Simulation summary

Task: estimate the DFT-r2SCAN result for Sr8In2Sn (space group C2/m, monoclinic).
Answer: worst-axis ρ_0λ 90.7 ×10⁻¹⁶ Ω m² and spin polarisation of the current 86 %

Q: What does DFT-r2SCAN give for CaFe6Ge6 (space group P6/mmm, hexagonal)?
A: The worst-axis ρ_0λ is 46.4 ×10⁻¹⁶ Ω m².

Task: estimate the DFT-r2SCAN result for UMoC2 (space group Pnma).
Answer: worst-axis ρ_0λ 47.4 ×10⁻¹⁶ Ω m²

Q: What does DFT-r2SCAN give for Ir3In2Sn2 (space group C2/m, monoclinic)?
A: The worst-axis ρ_0λ is 30.5 ×10⁻¹⁶ Ω m².

Task: estimate the DFT-r2SCAN result for Sr3Al2Si3 (space group Cmcm).
Answer: worst-axis ρ_0λ 49.8 ×10⁻¹⁶ Ω m²

Q: What does DFT-r2SCAN give for La5RuIn (space group P4/mmm, tetragonal)?
A: The worst-axis ρ_0λ is 18.4 ×10⁻¹⁶ Ω m².

Task: estimate the DFT-r2SCAN result for CoRuRh6 (space group P4/mmm).
Answer: worst-axis ρ_0λ 7.56 ×10⁻¹⁶ Ω m²

Task: estimate the DFT-r2SCAN result for TiCoC (space group P-62m, hexagonal).
Answer: worst-axis ρ_0λ 31.6 ×10⁻¹⁶ Ω m²

Q: What does r2SCAN+rVV10 give for Hf4AsTe5 (space group C2/m, monoclinic)?
A: The worst-axis ρ_0λ is 140 ×10⁻¹⁶ Ω m².

Task: estimate the DFT-r2SCAN result for Sr2CuAgN (space group P4/mmm, tetragonal).
Answer: worst-axis ρ_0λ 27.2 ×10⁻¹⁶ Ω m²

Task: estimate the DFT-r2SCAN result for MgAu5Sb (space group P4/mmm).
Answer: worst-axis ρ_0λ 10.5 ×10⁻¹⁶ Ω m²

Q: What does DFT-r2SCAN give for BaAg3Sn (space group Imma, orthorhombic)?
A: The worst-axis ρ_0λ is 30.7 ×10⁻¹⁶ Ω m².